DFT results

compound	space group	system	functional	remark	E(α = 1 μm⁻¹) [eV]
BiNbO4	Pnna	gap: HSE06, wavelength: 365, thickness: 500	r2SCAN with independent particles and HSE06's gap, where absorption reaches 1 per μm	by direct transitions alone, 0.20 eV above the indirect gap	4.62
Zn5SeS4	#119	-	r2SCAN with independent particles and HSE06's gap, where absorption reaches 1 per μm	-	3.19